Calculated properties

| Crystal | Symmetry | System | Method | Remark | Result |
|---|---|---|---|---|---|
| beta-oxygen (O) | - | - | HSE06+D3 | - | largest atomic spin magnetic moment 0.831 μ_B; total energy with respect to the C2/m structure 2.33 meV atom⁻¹ |
| F8Li2YZr | I-4, No. 82 | - | r²SCAN shifted to the HSE06 gap | - | no(589 nm) 1.53; real part of the refractive index for E ∥ c at 589 nm 1.54 |
| Sc3Au2Al4 | C2/m | - | r2SCAN | - | real dielectric function ε1(633 nm) -2.3; ε″(633 nm) 15 |
| CaSiPAs | I212121 | - | mBEEF | - | formation energy from the elements -0.71 eV atom⁻¹ |
| Mg2Ni | I4/mcm | - | PBEsol | - | total energy with respect to the P6222 structure 6.28 meV atom⁻¹ |
| C20H12Ag2O4 | C2/c | - | r²SCAN+rVV10 | - | bulk modulus K 18 GPa |
| Ba3N7P3 | P2/c, No. 13 | n-type carriers | HSE06 with spin–orbit coupling | - | Seebeck coefficient at 300 K and a carrier concentration of 1e+18 cm⁻³ -656 μV/K; Seebeck coefficient at 300 K and a carrier concentration of 1e+19 cm⁻³ -458 μV/K; Seebeck coefficient at 300 K and a carrier concentration of 1e+20 cm⁻³ -262 μV/K; Seebeck coefficient at 300 K and a carrier concentration of 1e+21 cm⁻³ -84 μV/K |
| CBTS | P3121, No. 152 | 300 K | r2SCAN | - | heat-carrier mean free path (median) 68 nm; median speed of heat-carrying phonons 2.2 km/s; median τph (heat carriers) 21 ps |
| NbCl2BrI | Immm | neutral Cu interstitial, 30-atom cell | r²SCAN+rVV10 | - | total spin magnetic moment of the cell 1 μ_B; largest atomic spin magnetic moment 0.235 μ_B |
| BaCaFeO5Sr | Imm2, No. 44 | - | r2SCAN | doubtful | lowest ω_opt(Γ) (< 0 if imaginary) 80.39 cm⁻¹ |
| Sc5Te4Se | I4/mmm | spin-orbit: if heavy | derived from Eliashberg theory (on r²SCAN's linear response, with PBEsol's spin-orbit correction) | - | thermodynamic critical field Hc at 0 K 22 mT |
| SrCa2O3 | P-3m1 | at 2 GPa | PET-OMat-S (machine-learned potential) | - | direction-averaged lattice contribution to the thermal conductivity at 300 K 8.255 W/mK; lattice thermal conductivity κ⊥ (normal to c) at 300 K 8.544 W/mK; c-axis lattice thermal conductivity at 300 K 7.675 W/mK; κl,avg (300 K, no isotope scattering) 8.323 W/mK |
| (001)-oriented Ba3NbOP3 surface | Pnma, No. 62 | terminated by Ba3P over 2 P | r²SCAN+rVV10 | - | Δz of surface P (positive away from the slab center) 0.03 angstrom |
| ordered Cs1.5Na0.5InBr3 | C2/m, No. 12 | - | HSE06 | - | calculated VBM–CBM gap 3.42 eV |
| STeW | P63mc, No. 186 | - | rev-vdW-DF2 | - | formation energy from the elements -0.45 eV atom⁻¹ |
| GdIn2Ni | Cmcm, No. 63 | - | r2SCAN | - | PDOS(EF) of gadolinium 5d orbitals per eV per atom of Gd 0.58; PDOS(EF) of gadolinium 4f orbitals per eV per atom of Gd 0.030; PDOS(EF) of nickel 3d orbitals per eV per atom of Ni 0.30; PDOS(EF) of indium 5s orbitals per eV per atom of In 0.038; PDOS(EF) of indium 5p orbitals per eV per atom of In 0.30 |